Simulation summary

## LiTl2PS4 (Fddd)
r²SCAN+rVV10 results
calculated energy gap: 2.15 eV

## Ba8PtAs2 (C2/m)
r2SCAN results
μ_0M_s: 0.030 T
DOS spin polarization at E_F: 20 %

## KCaP3O9 (Pnma)
r2SCAN results
conduction-band effective mass along b: 0.56 m₀
electron m* (∥ c): 0.58 m₀
electron effective mass along the a axis: 0.62 m₀

## Y3PdAg2 (P-3m1), on the lattice of Y3PdZn2
HSE12s results
lowest ω_opt(Γ) (< 0 if imaginary): 44.77 cm^-1

## Cd(N2H5)2(SO4)2 (P-1)
r²SCAN+rVV10 results
E_hull: 98 meV per atom
cohesive energy per atom: 3.80 eV/atom
ρ: 2.76 g/cm³

## Ba2Pt6GeSb (R-3m)
r2SCAN results
N(E_F) with SOC: 0.40 per eV per atom

## TlPF6 (R-3m), (0001) biaxial strain, ε = +1.6%
LDA results
calculated energy gap: 5.85 eV

## Pu3BiH3 (Pm-3n)
r2SCAN results
real dielectric function ε_1(633 nm): 4.1
ε″(633 nm): 7.5